| Crystal | Symmetry | Functional | Result | measured |
|---|---|---|---|---|
| GaBi | P4/nmm | r²SCAN+rVV10 | ΔE_hull 77 meV atom⁻¹; E_coh 2.71 eV/atom; density of states at the Fermi energy 0.31 per eV per atom; γ_band 1.46 mJ/(mol K²); density 8.37 g/cc; formation energy with SOC 0.089 eV/atom | - |
| Ti2W7 | No. 164 | DFT-r2SCAN | ΔE_hull 16 meV atom⁻¹; E_coh 7.30 eV/atom; density of states at the Fermi energy 0.71 per eV per atom; γ_band 14.94 mJ/(mol K²); density 16.15 g/cc; formation energy with SOC -0.054 eV/atom | - |
| CuAuAl | No. 12 | DFT-r2SCAN | ΔE_hull 20 meV atom⁻¹; E_coh 3.92 eV/atom; density of states at the Fermi energy 0.27 per eV per atom; γ_band 1.92 mJ/(mol K²); density 10.21 g/cc; formation energy with SOC -0.304 eV/atom | - |
| Sc4In2O | No. 139 | DFT-r2SCAN | ΔE_hull 54 meV atom⁻¹; E_coh 4.65 eV/atom; density of states at the Fermi energy 0.19 per eV per atom; γ_band 3.15 mJ/(mol K²); density 4.93 g/cc | - |
| Rh3PtGe2 | No. 26 | DFT-r2SCAN | ΔE_hull 39 meV atom⁻¹; E_coh 5.41 eV/atom; density of states at the Fermi energy 0.68 per eV per atom; γ_band 9.60 mJ/(mol K²); density 12.61 g/cc; formation energy with SOC -0.437 eV/atom | - |
| CaNi3In2 | P6/mmm | DFT-r2SCAN | ΔE_hull 107 meV atom⁻¹; E_coh 3.66 eV/atom; density of states at the Fermi energy 0.37 per eV per atom; γ_band 5.22 mJ/(mol K²); density 7.02 g/cc | - |
| RbAgPuTeSe2 | No. 11 | r²SCAN+rVV10 | ΔE_hull 19 meV atom⁻¹; E_coh 3.82 eV/atom; density of states at the Fermi energy 0.44 per eV per atom; γ_band 6.24 mJ/(mol K²); density 6.47 g/cc; formation energy with SOC -1.227 eV/atom | - |
| Y2CuAl7 | No. 99 | DFT-r2SCAN | ΔE_hull 58 meV atom⁻¹; E_coh 4.11 eV/atom; density of states at the Fermi energy 0.34 per eV per atom; γ_band 8.0 mJ/(mol K²); density 3.79 g/cc | - |
| ThCu6 | No. 62 | DFT-r2SCAN | ΔE_hull 0.0 meV atom⁻¹; E_coh 4.32 eV/atom; density of states at the Fermi energy 0.44 per eV per atom; γ_band 7.21 mJ/(mol K²); density 9.99 g/cc; formation energy with SOC -0.142 eV/atom | - |
| MgAu4Al2 | No. 194 | DFT-r2SCAN | ΔE_hull 42 meV atom⁻¹; E_coh 3.63 eV/atom; density of states at the Fermi energy 0.20 per eV per atom; γ_band 3.29 mJ/(mol K²); density 12.15 g/cc; formation energy with SOC -0.421 eV/atom | - |
| Mg6Sb5 | R-3c | r²SCAN+rVV10 | ΔE_hull 103 meV atom⁻¹; E_coh 2.61 eV/atom; density of states at the Fermi energy 0.60 per eV per atom; γ_band 15.6 mJ/(mol K²); density 4.05 g/cc; formation energy with SOC -0.349 eV/atom | - |
| Ta3Zn2N | No. 213 | DFT-r2SCAN | ΔE_hull 14 meV atom⁻¹; E_coh 5.88 eV/atom; density of states at the Fermi energy 0.16 per eV per atom; γ_band 2.28 mJ/(mol K²); density 13.61 g/cc; formation energy with SOC -0.617 eV/atom | - |
| In2As | No. 164 | r²SCAN+rVV10 | ΔE_hull 68 meV atom⁻¹; E_coh 2.96 eV/atom; density of states at the Fermi energy 0.30 per eV per atom; γ_band 2.10 mJ/(mol K²); density 6.77 g/cc | - |
| BaMg2Ag2Ga2 | R-3m | DFT-r2SCAN | ΔE_hull 80 meV atom⁻¹; E_coh 2.70 eV/atom; density of states at the Fermi energy 0.57 per eV per atom; γ_band 9.31 mJ/(mol K²); density 5.51 g/cc | - |
| Mg3Ag2Zn2Ga4 | No. 164 | DFT-r2SCAN | ΔE_hull 73 meV atom⁻¹; E_coh 2.36 eV/atom; density of states at the Fermi energy 0.30 per eV per atom; γ_band 7.7 mJ/(mol K²); density 5.75 g/cc | - |
| V5W4Rh | No. 123 | DFT-r2SCAN | ΔE_hull 58 meV atom⁻¹; E_coh 6.21 eV/atom; density of states at the Fermi energy 0.67 per eV per atom; γ_band 15.8 mJ/(mol K²); density 12.71 g/cc; formation energy with SOC -0.137 eV/atom | - |
| Pd21Ge8 | No. 88 | DFT-r2SCAN | ΔE_hull 0.0 meV atom⁻¹; E_coh 4.51 eV/atom; density of states at the Fermi energy 0.28 per eV per atom; γ_band 19.4 mJ/(mol K²); density 10.76 g/cc | density = 10.92 g/cm³ (Pt8Al21 type) |
| Rh2PtAl | No. 65 | DFT-r2SCAN | ΔE_hull 74 meV atom⁻¹; E_coh 5.60 eV/atom; density of states at the Fermi energy 0.70 per eV per atom; γ_band 6.60 mJ/(mol K²); density 12.66 g/cc; formation energy with SOC -0.559 eV/atom | - |
| Tl2In3Br8 | No. 12 | r²SCAN+rVV10 | ΔE_hull 54 meV atom⁻¹; E_coh 2.78 eV/atom; density of states at the Fermi energy 0.21 per eV per atom; γ_band 6.5 mJ/(mol K²); density 5.52 g/cc; formation energy with SOC -0.864 eV/atom | - |
| Sr2YZn4Si4 | No. 71 | DFT-r2SCAN | ΔE_hull 20 meV atom⁻¹; E_coh 3.42 eV/atom; density of states at the Fermi energy 0.35 per eV per atom; γ_band 9.1 mJ/(mol K²); density 4.76 g/cc | - |
| La2Ni2GeP | No. 187 | DFT-r2SCAN | ΔE_hull 16 meV atom⁻¹; E_coh 5.08 eV/atom; density of states at the Fermi energy 0.50 per eV per atom; γ_band 7.08 mJ/(mol K²); density 6.84 g/cc | - |
| ZrFeIr | Imma | DFT-r2SCAN | ΔE_hull 22 meV atom⁻¹; E_coh 6.45 eV/atom; density of states at the Fermi energy 0.54 per eV per atom; γ_band 3.78 mJ/(mol K²); density 11.83 g/cc; formation energy with SOC -0.634 eV/atom | - |
| BaSr2Ga2Ge2 | Immm | DFT-r2SCAN | ΔE_hull 3 meV atom⁻¹; E_coh 3.41 eV/atom; density of states at the Fermi energy 0.27 per eV per atom; γ_band 4.48 mJ/(mol K²); density 4.93 g/cc | - |
| K3Ag2CdCl9 | No. 164 | r²SCAN+rVV10 | ΔE_hull 46 meV atom⁻¹; E_coh 2.93 eV/atom; density of states at the Fermi energy 0.21 per eV per atom; γ_band 7.5 mJ/(mol K²); density 3.24 g/cc | - |
| TaPt2Cu2 | No. 12 | DFT-r2SCAN | ΔE_hull 63 meV atom⁻¹; E_coh 5.87 eV/atom; density of states at the Fermi energy 0.24 per eV per atom; γ_band 2.80 mJ/(mol K²); density 16.27 g/cc; formation energy with SOC -0.440 eV/atom | - |
| NiPdAl2 | No. 123 | DFT-r2SCAN | ΔE_hull 27 meV atom⁻¹; E_coh 4.76 eV/atom; density of states at the Fermi energy 0.34 per eV per atom; γ_band 3.24 mJ/(mol K²); density 7.01 g/cc | - |
| HfNb2Si | No. 63 | DFT-r2SCAN | ΔE_hull 76 meV atom⁻¹; E_coh 6.47 eV/atom; density of states at the Fermi energy 0.77 per eV per atom; γ_band 7.28 mJ/(mol K²); density 9.01 g/cc; formation energy with SOC -0.503 eV/atom | - |
| La3Co4Si4 | I-43m | DFT-r2SCAN | ΔE_hull 45 meV atom⁻¹; E_coh 5.09 eV/atom; density of states at the Fermi energy 0.42 per eV per atom; γ_band 10.9 mJ/(mol K²); density 6.50 g/cc | - |
| BaIrO3 (barium iridium trioxide) | No. 194 | DFT-r2SCAN | ΔE_hull 11 meV atom⁻¹; E_coh 5.35 eV/atom; density of states at the Fermi energy 0.47 per eV per atom; γ_band 5.60 mJ/(mol K²); density 8.58 g/cc; formation energy with SOC -1.834 eV/atom | BaIrO3 (3C): Sommerfeld coefficient = 6.85 mJ/(mol K²) (low-temperature specific heat); BaIrO3 (9R, C2/m): density = 8.84 g/cm³ (crystallographic density) |
| PtIrTe4 | P2/m | r²SCAN+rVV10 | ΔE_hull 0.0 meV atom⁻¹; E_coh 4.36 eV/atom; density of states at the Fermi energy 0.24 per eV per atom; γ_band 3.42 mJ/(mol K²); density 10.08 g/cc; formation energy with SOC -0.383 eV/atom | - |
| La6Ni4RuAl3Sn | No. 187 | DFT-r2SCAN | ΔE_hull 36 meV atom⁻¹; E_coh 4.70 eV/atom; density of states at the Fermi energy 0.87 per eV per atom; γ_band 30.7 mJ/(mol K²); density 6.67 g/cc; formation energy with SOC -0.529 eV/atom | - |
| Ti12AuIn3 | No. 123 | DFT-r2SCAN | ΔE_hull 31 meV atom⁻¹; E_coh 4.39 eV/atom; density of states at the Fermi energy 0.57 per eV per atom; γ_band 21.4 mJ/(mol K²); density 6.34 g/cc | - |